| Formula | Symmetry | experiment | Functional | Result |
|---|---|---|---|---|
| HfNbZn₄ intermetallic | F-43m | - | r2SCAN | largest local spin moment inside an integration sphere 0.88 μ_B |
| scandium cobalt hydride (ScCoH₃) | Cmcm | - | r2SCAN | largest local spin moment inside an integration sphere 0.87 μ_B |
| C₁₂H₉ClMnN₈ | P-1 | - | r2SCAN+rVV10 | largest local spin moment inside an integration sphere 4.07 μ_B |
| GdCu₃(OH)₆Cl₃ | P-3m1 | - | r2SCAN+U | largest local spin moment inside an integration sphere 6.89 μ_B |
| La5Cu5O13 | P4/m | - | r2SCAN | largest local spin moment inside an integration sphere 0.63 μ_B |
| Sr3LaMn2W2O12 | P1 | - | r2SCAN+U | largest local spin moment inside an integration sphere 4.16 μ_B |
| SrMnRuAs2 | I-4m2 | - | r2SCAN | largest local spin moment inside an integration sphere 3.44 μ_B |
| VCoP2 | Pmc21 | - | r2SCAN | largest local spin moment inside an integration sphere 0.43 μ_B; average spin splitting in the highest 1 eV of occupied states 0.037 eV; splitting between spin-up and spin-down bands averaged over the bottom 1 eV of empty states 0.062 eV; maximum current spin polarization 23 %; energy of the lowest competing magnetic order relative to the lowest altermagnetic order -18 meV per magnetic atom |
| Hf₃Cr₂Ga₆ intermetallic | Pmmn | - | r2SCAN | largest local spin moment inside an integration sphere 2.97 μ_B; average spin splitting in the highest 1 eV of occupied states 0.059 eV; splitting between spin-up and spin-down bands averaged over the bottom 1 eV of empty states 0.050 eV; maximum current spin polarization 10 %; energy of the lowest competing magnetic order relative to the lowest altermagnetic order 29 meV per magnetic atom |
| FeTaO4 | P2/c | FeTaO4 (P42/mnm): ordered moment 2.96 μB (for Fe, 77 K) | r2SCAN+U | largest local spin moment inside an integration sphere 4.02 μ_B |
| radium copper vanadium fluoride (Ra₂CuV₂F₁₂) | P1 | - | r2SCAN+U | largest local spin moment inside an integration sphere 1.50 μ_B |
| Mn₅Ru intermetallic | Cmmm | - | r2SCAN | largest local spin moment inside an integration sphere 3.73 μ_B |
| thallium copper palladium fluoride (Tl₂CuPdF₆) | I4/mmm | - | r2SCAN+U | largest local spin moment inside an integration sphere 1.34 μ_B |
| MnIO₂ | R-3m | - | r2SCAN+U | largest local spin moment inside an integration sphere 4.13 μ_B |
| magnesium manganese cobalt carbide (MgMnCo₂C) | P4/mmm | - | r2SCAN | largest local spin moment inside an integration sphere 2.78 μ_B |
| gold vanadium sulfide (AuVS₂) | P6₃/mmc | - | r2SCAN | largest local spin moment inside an integration sphere 0.79 μ_B |